Calculated properties

Within DFT-r2SCAN, Eu₂Cu(SO₄)₂(OH)₄ in P2₁/c is found to have an E above hull of 0.0 meV atom⁻¹, a cohesion energy of 4.55 eV/atom, a density of states at the Fermi energy of 0.40 per eV per atom, an unenhanced Sommerfeld coefficient γ of 19.5 mJ/(mol K²) and a mass density of 4.47 g/cm^3.
Within DFT-r2SCAN, Na₆CeO₅ in I4mm is found to have a constant-volume heat capacity at 50 K of 47 J/(mol K), a constant-volume heat capacity at 100 K of 134 J/(mol K), a constant-volume heat capacity at 200 K of 227 J/(mol K), a constant-volume heat capacity at 298 K of 262 J/(mol K), a constant-volume heat capacity at 600 K of 289 J/(mol K) and a constant-volume heat capacity at 1000 K of 295 J/(mol K).
Zr₂Ni₃Ir₃ in Pmmm was studied in DFT-r2SCAN, where its E above hull equals 14 meV atom⁻¹, its cohesion energy equals 6.45 eV/atom, its density of states at the Fermi energy equals 0.47 per eV per atom, its unenhanced Sommerfeld coefficient γ equals 8.88 mJ/(mol K²), its mass density equals 13.53 g/cm^3 and its ΔH_f (incl. SOC) equals -0.601 eV/atom.
The (001) surface of Ti2ZnO in Cmcm (6.2 Å film) was studied in PBEsol+DMFT, where its electronic heat capacity coefficient equals 9.948 mJ/(mol K²).